orthorhombic Ti₇Sn₁₆SeO₄₈ (space group Cmmm, No. 65) by HSE => unit-cell volume (Z = 2) 1656 Å³, volume per atom 11.50 Å³
Ca4Cu3Zn2P5 (space group P63/mmc) by r2SCAN+rVV10 => cell volume V (Z = 2) 513.5 Å³